DFT results

formula  symmetry  theory  Bader volume averaged over Ba sites [Å3]  Bader volume averaged over Cu sites [Å3]  Bader volume averaged over Zn sites [Å3]
Zn3Cu2Ba  No. 191  r²SCAN  25.2  16.4  17.7